optB88-vdW predicts that α-Ti (at 3 GPa) has a resistivity times mean free path, ρλ (along c) of 9.684 10⁻¹⁶ Ω m².
DFT (r2SCAN) gives NaCl-type ScAs (-1% biaxial strain in the (001) plane) a resistivity times mean free path, ρλ (along c) of 52.61 10⁻¹⁶ Ω m², an energy relative to the unstrained cell of 2.967 meV/atom and a mean in-plane stress, positive in tension of -2.400 GPa.
DFT (PBEsol) gives Hf$_2$Ge (I4/mcm) (at 3 GPa) a resistivity times mean free path, ρλ (along c) of 10.11 10⁻¹⁶ Ω m².
DFT (r2SCAN) gives ε-TiH2 (I4/mmm) a resistivity times mean free path, ρλ (along c) of 14.91 10⁻¹⁶ Ω m².